Q: What does PBE give for ordered Mg0.75Zn0.25O in #166?
A: The volume of the unit cell (hexagonal axes) is 233.7 Å³ and the number of atoms in the cell is 24.

Q: What does r2SCAN give for NbTaHf2O8 in #35?
A: The volume of the unit cell is 293.5 Å³ and the number of formula units Z is 2.

Q: What does r2SCAN+rVV10 give for Fe2Hf3Si3 in #63?
A: The volume of the unit cell is 489.0 Å³ and the number of atoms in the cell is 32.

Q: What does SevenNet-l3i5 (machine-learned potential) give for karrooite (Ti2MgO5) in #63?
A: The volume of the unit cell is 374.0 Å³ and the number of formula units Z is 4.

Task: estimate the r2SCANh result for In4SeS5 in Imma.
Answer: volume of the unit cell 1933 Å³, number of formula units Z 8 and volume per atom 24.16 Å³

Q: What does HSE06 give for TaLiO2 in #194?
A: The volume of the unit cell (Z = 2) is 75.60 Å³.

Task: estimate the rev-vdW-DF2 result for NiTi austenite.
Answer: volume of the unit cell 26.68 Å³, number of formula units Z 1 and volume per atom 13.34 Å³

Task: estimate the r2SCAN+rVV10 result for KB4N4 in #187.
Answer: volume of the unit cell (Z = 1) 160.7 Å³

Task: estimate the MACE-MPA-0 (machine-learned potential) result for ordered HfGe0.5Si0.5O4 in #35.
Answer: volume of the unit cell 254.5 Å³, number of atoms in the cell 24 and volume per atom 10.60 Å³

Q: What does SevenNet-l3i5 (machine-learned potential) give for BaCoSiO6 in P312 (remark: not the ground state)?
A: The volume of the unit cell (9 atoms) is 120.8 Å³ and the volume per atom is 13.42 Å³.

Task: estimate the r2SCAN result for Pb2AgBr5 in #15.
Answer: volume of the unit cell (Z = 4) 953.1 Å³ and volume per atom 29.79 Å³

Task: estimate the r2SCAN result for ZnO in #186.
Answer: volume of the unit cell 236.0 Å³ and number of formula units Z 10

Q: What does MACE-MPA-0 (machine-learned potential) give for SrPbRuFeO6 in F-43m?
A: The volume of the unit cell is 506.7 Å³ and the number of formula units Z is 4.

Q: What does r2SCAN+rVV10 give for GaCdSbSe in #29?
A: The volume of the unit cell is 453.3 Å³, the number of formula units Z is 4 and the volume per atom is 28.33 Å³.

Task: estimate the HSE06 result for Mn3V in #221.
Answer: volume of the unit cell 44.07 Å³ and number of formula units Z 1

Q: What does r2SCAN give for Al4OsRe3Si4 in #99?
A: The volume of the unit cell is 161.6 Å³, the number of formula units Z is 1 and the volume per atom is 13.47 Å³.

Q: What does r2SCAN give for Co3Fe in #225?
A: The volume of the unit cell is 178.9 Å³ and the number of atoms in the cell is 16.

Task: estimate the PBE result for AlGa3P2Sb2 in #8.
Answer: volume of the unit cell 402.3 Å³, number of formula units Z 2 and volume per atom 25.15 Å³

Q: What does r2SCAN+D3(BJ)-ATM give for Hf2GeTiO8 in #35?
A: The volume of the unit cell is 267.3 Å³ and the number of formula units Z is 2.

Task: estimate the r2SCAN+rVV10 result for SnSrO3 in #63.
Answer: volume of the unit cell 262.0 Å³ and number of atoms in the cell 20

Q: What does HSE06 give for GaAu2Y2 in #65?
A: The volume of the unit cell is 223.2 Å³, the number of atoms in the cell is 10 and the volume per atom is 22.32 Å³.

Task: estimate the r2SCAN+rVV10 result for In2BeSe4 in #121.
Answer: volume of the unit cell (Z = 2) 358.5 Å³

Task: estimate the HSE06 result for Na2BaMg(CO3)2F2 in P-3m1.
Answer: volume of the unit cell (14 atoms) 171.9 Å³

Q: What does PBEsol give for rhombohedral FeLaO3 (remark: doubtful)?
A: The volume of the unit cell (hexagonal axes) is 334.5 Å³, the number of atoms in the cell is 30 and the volume per atom is 11.15 Å³.